## CrCl3 (C2/m)
RPBE results
enthalpy of formation: -1.1 eV atom⁻¹
measured: formation enthalpy = -560 kJ/mol (monoclinic)